Calculated properties

At the r2SCAN level, Sc4Ga2O (space group Fd-3m) shows a shear modulus of 51 GPa and a Young's modulus of 131 GPa. According to r2SCAN, Nb2Si (space group Pnma) (remark: metallic, and in good metals electrons carry most of the heat) has a bulk over shear modulus of 1.76, a longitudinal sound speed of 6.94 km/s, a transverse sound speed of 3.94 km/s, a mean sound speed of 4.39 km/s, a Debye temperature of 513 K and a minimum lattice thermal conductivity of 1.3 W/(m K). According to r2SCAN+rVV10, CsRb2AuO2 (space group Pnma) has a mean Bader basin volume (Cs) of 35.2 Å³, a mean Bader basin volume (Rb) of 25.5 Å³, a mean Bader basin volume (Au) of 32.9 Å³ and a mean Bader basin volume (O) of 16.3 Å³. According to r2SCAN+rVV10 with HSE06 band edges, Se vacancy in Sr4SeS3 (space group C2/m) (remark: further charges may be stable) has a unpaired electrons (charge +2) of 0.00, a unpaired electrons (charge +1) of 1 and a unpaired electrons (charge 0) of 0.00.